In2CS [P3m1, No. 156] was studied in DFT (LDA), where its cell volume equals 81.11 Å³ and its number of formula units Z equals 1.